First-principles data

Task: estimate the LDA result for Fe₆BSi₂ (P6̄2m) (remark: doubtful: it includes the strain energy of another functional's geometry).
Answer: formation energy -0.39 eV atom⁻¹

Task: estimate the r²SCAN+rVV10 result for RbYZnS₃ (Cmcm).
Answer: formation energy -1.77 eV atom⁻¹

Task: estimate the HSE result for Al₃AsS₃ (Cm).
Answer: formation energy -1.00 eV atom⁻¹

Task: estimate the PET-MAD-S 1.6 (machine-learned potential) result for ZnCd₂S₂Se (Imm2).
Answer: formation energy -0.84 eV atom⁻¹

Q: What does r²SCAN give for AgGa₂AsSe₂ (I4̄m2)?
A: The formation energy is -0.49 eV atom⁻¹.

Task: estimate the r²SCAN+U result for Ba3NiTa2O9 (P-3m1).
Answer: formation energy -3.14 eV atom⁻¹

Task: estimate the GGA-PBEsol result for Ti6PtGe2 (P-62m).
Answer: formation energy -0.66 eV atom⁻¹

Q: What does r²SCAN give for SrZn(CO₃)₂ (R3̄)?
A: The formation energy is -2.00 eV atom⁻¹.

Task: estimate the r²SCAN+rVV10 result for Rb₃Mg₂Br₂Cl₅ (I4/mmm).
Answer: formation energy -2.20 eV atom⁻¹

Q: What does r²SCAN+rVV10 give for double perovskite Cs₂NaHoCl₆?
A: The formation energy is -2.55 eV atom⁻¹.

Q: What does r²SCAN give for Zr₂Fe₇ (C2/m)?
A: The formation energy is -0.11 eV atom⁻¹.

Task: estimate the r²SCAN+rVV10 result for Ba₈As₅Br (I4̄).
Answer: formation energy -1.54 eV atom⁻¹